First-principles data

r2SCAN predicts that Mg2Ge3O8 (C2/m, #12) has an electronic part of the relative permittivity (ε_el) of 3.28, a lattice contribution to the permittivity ε_latt of 6.04, a refr. index of 1.81, an optical birefringence of 0.143, a reflectance in the transparent region below the gap of 0.083 and an electronic polarizability volume of 13.9 Å³ per formula unit.